DFT results

monoclinic ZnAg3F8 in Cm
functional: HSE06
ε_∞: 3.21
optical refractive index: 1.79
n_max − n_min: 0.465
normal-incidence reflectivity from ε_∞: 0.080
electronic contribution to the polarizability: 19.9 Å³ per formula unit